Calculated properties

[DFT (LDA)] WRu3 in Pm-3m (remark: doubtful: it includes the strain energy of another functional's geometry): relative energy E_rel (reference: P63/mmc structure) = 45.50 meV/atom
[DFT (LDA)] orthorhombic intermetallic CaTl2Bi2 in Cmcm (remark: doubtful: it includes the strain energy of another functional's geometry): relative energy E_rel (reference: P63/mmc structure) = -137.2 meV/atom